Simulation summary

OsBe2 in P-62m
functional: DFT (r2SCAN)
ρ_calc: 12.02 g cm⁻³
energy relative to competing phases: -6 meV per atom
crystal binding energy relative to isolated atoms: 5.57 eV per atom
total density of states (TDOS) at EF: 0.04 per eV per atom

BaMo2O8Pb in #82
functional: DFT-PBEsol
total (electronic + ionic) dielectric constant: 27.0

Fe3La4O12 in #5
functional: r2SCAN+U
remark: the magnetic order is undecided
site magnetic moment (max.): 4.01 μB
Js: 0.09 T
E(lowest non-FM order) − E(FM): -10 meV per magnetic atom

AsIrK in #129
functional: phonons alone in PBEsol, at 300 K
electron mean free path at 300 K: 5.3 nm

C15 CaRh2
functional: DFT (r2SCAN)
mean atomic volume: 17.6 Å³/atom

Fe2Mn in #69, sheared by +3% between the [001] and [100] axes
functional: DFT-PBE
computed E_gap: 0.00 eV

B2 ScAg in Pm-3m
functional: DFT-PBEsol
elastic tensor component C44: 49.06 GPa
VRH Poisson's ratio: 0.333
polycrystalline longitudinal sound velocity: 4.590 km/s
transverse elastic wave velocity in the polycrystal: 2.296 km/s
Debye temperature from elastic wave velocities: 285.6 K

brownmillerite AlMnO5Sr2
functional: r2SCAN+U
energy relative to competing phases: 2 meV per atom

spinel O4V3, (001) plane strained biaxially by +1.2%
functional: MACE-MPA-0 (machine-learned potential)
mean atomic volume: 11.6 Å³/atom

Mo3S3Tl in #176
functional: DFT (r2SCAN)
ρ_calc: 6.54 g cm⁻³
energy relative to competing phases: -30 meV per atom
crystal binding energy relative to isolated atoms: 4.66 eV per atom

LiO3P in #19
functional: hybrid DFT (HSE06)
heat of formation: -2.36 eV per atom
experiment: LiO3P (monoclinic, P2/c): formation enthalpy -1254.8 kJ/mol (298 K)

NbRu2Ti in #225
functional: DFT (LDA)
heat of formation: -0.45 eV per atom